{"compound": "Cu3Au-type MnNi₃", "method": "LDA (VWN)", "net spin moment [μB/atom]": 1.05, "expt.": "saturation moment per atom = 1.1 μB (Cu3Au(L1_2) type, ordered, extrapolated to 0 K, highest reported value)"}
{"compound": "MgZnBeO3", "space_group": "C2/c", "method": "r²SCAN", "net spin moment [μB/atom]": 0.00}